compound & symmetry & method & total magnetization [μB per formula unit] \\
\hline
SrCaTiNbO$_6$ & F$\bar{4}$3m, no. 216 & r2SCAN meta-GGA & 0.00 \\